First-principles data

formula	symmetry	system	method	result
Ti₃Cu₂ intermetallic	I4/mmm, tetragonal	-	DFT-HSE06	density of states within about 0.2 eV of the Fermi energy 0.719 states/eV per atom; Hill shear modulus 50.85 GPa; Hill-averaged Young's modulus 135.2 GPa; elastic constant C11 187.9 GPa; elastic constant C12 103.3 GPa; elastic constant C13 116.7 GPa
HfCuSi₂ (hafnium copper silicide)	-	(100)-cut slab, thickness: approx. 7 Å	SOGGA	density of states within about 0.2 eV of the Fermi energy 0.577 states/eV per atom
NbRu₃Al₂ intermetallic	Cmmm, orthorhombic	-	WC	density of states within about 0.2 eV of the Fermi energy 0.359 states/eV per atom
Mn₂FeAl₃ intermetallic	P4/mmm, tetragonal	-	DFT-PBEsol	density of states within about 0.2 eV of the Fermi energy 0.719 states/eV per atom; DOS spin polarization near EF -46.17 %; Hill shear modulus 96.98 GPa; Hill-averaged Young's modulus 243.4 GPa; elastic constant C11 278.3 GPa; elastic constant C12 93.60 GPa
Hf₃Pd₂Sn₃ intermetallic	P-62m, hexagonal	-	rev-vdW-DF2	density of states within about 0.2 eV of the Fermi energy 0.541 states/eV per atom
TiPt₂Zn₂ intermetallic	C2/m, monoclinic	(001) slab, film thickness 13.3 Å	vdW-DF-C09	density of states within about 0.2 eV of the Fermi energy 0.409 states/eV per atom
YWF₆ (yttrium tungsten fluoride)	Fm-3m, cubic	-	DFT-r2SCAN	density of states within about 0.2 eV of the Fermi energy 1.712 states/eV per atom; elastic constant C11 238.0 GPa; elastic constant C12 21.52 GPa; elastic constant C44 -0.46 GPa
Y₃PdAg₂ intermetallic	P4/mmm, tetragonal	-	DFT-r2SCAN	density of states within about 0.2 eV of the Fermi energy 0.673 states/eV per atom
Fe₃Zn intermetallic	Fm-3m, cubic	-	DFT-r2SCAN	density of states within about 0.2 eV of the Fermi energy 0.471 states/eV per atom; ⟨vF⟩ 4.461 10⁵ m/s; DOS spin polarization near EF -34.40 %; maximum site-projected spin moment 2.839 μB
ScZrCu₄Ga₂ intermetallic	P-6m2, hexagonal	-	DFT (LDA)	density of states within about 0.2 eV of the Fermi energy 0.433 states/eV per atom
Sc₄Bi₃Se (scandium bismuth selenide)	Cmmm, orthorhombic	external pressure of 4.5 GPa	DFT-r2SCAN	density of states within about 0.2 eV of the Fermi energy 0.340 states/eV per atom
PtPdHgIn intermetallic	Pmmm, orthorhombic	external pressure of 4 GPa	WC	density of states within about 0.2 eV of the Fermi energy 0.426 states/eV per atom; ⟨vF⟩ 6.860 10⁵ m/s
Zr₂SSe₂Te	P3m1, trigonal	-	r²SCAN+rVV10	density of states within about 0.2 eV of the Fermi energy 0.192 states/eV per atom
VAu	P4/nmm	at 16 GPa	LDA (VWN)	density of states within about 0.2 eV of the Fermi energy 1.371 states/eV per atom; ⟨vF⟩ 2.065 10⁵ m/s; maximum site-projected spin moment 0.000 μB
CaInGe	P3m1	on the lattice of BaInGe	DFT-PBEsol	density of states within about 0.2 eV of the Fermi energy 0.487 states/eV per atom; ⟨vF⟩ 5.339 10⁵ m/s; direction-averaged ωp 3.683 eV; Drude ħω_p (ab-plane component) 3.409 eV; c-axis Drude plasma frequency 4.176 eV; directionally averaged resistivity–mean free path product 21.35 10⁻¹⁶ Ω m²
Sr₄In₂Ga intermetallic	R-3m, rhombohedral	(10-11) slab, film thickness 14.3 Å	HSEsol	density of states within about 0.2 eV of the Fermi energy 0.803 states/eV per atom
MnFe₃PtPd intermetallic	-	(110)-cut slab, approximately 8 Å thick, indexed in the ordered unit cell, with Ni on the outermost Mn sites	HSE12	density of states within about 0.2 eV of the Fermi energy 0.231 states/eV per atom; DOS spin polarization near EF -20.96 %; maximum site-projected spin moment 3.923 μB
Au4In2Sb	R-3m	(10-11) surface, 12.5 Å film	DFT-PBEsol	density of states within about 0.2 eV of the Fermi energy 0.378 states/eV per atom
Zr₂IrPt₃Si₄ (zirconium iridium platinum silicide)	P-4m2, tetragonal	-	SG4	density of states within about 0.2 eV of the Fermi energy 0.183 states/eV per atom
MoWIr4Al2	P4/mmm	on the lattice of MoWIr4Ga2	DFT-PBEsol	density of states within about 0.2 eV of the Fermi energy 0.328 states/eV per atom
PdCu₄ intermetallic	C2/m, monoclinic	(010) slab, film thickness 3.7 Å	DFT (LDA)	density of states within about 0.2 eV of the Fermi energy 0.350 states/eV per atom
Fe₇Ni intermetallic	Pmmm, orthorhombic	(001) plane strained biaxially by -2.25%, remaining dimensions unchanged	optPBE-vdW	density of states within about 0.2 eV of the Fermi energy 1.161 states/eV per atom; DOS spin polarization near EF -13.56 %; maximum site-projected spin moment 2.552 μB
Ba₄LiZn intermetallic	P4/mmm, tetragonal	-	DFT-HSE06	density of states within about 0.2 eV of the Fermi energy 0.973 states/eV per atom; Hill shear modulus 6.08 GPa; Hill-averaged Young's modulus 15.37 GPa; elastic constant C11 24.12 GPa; elastic constant C12 4.93 GPa; elastic constant C13 5.90 GPa
TaBS	R-3m, rhombohedral	-	BEEF-vdW	density of states within about 0.2 eV of the Fermi energy 0.172 states/eV per atom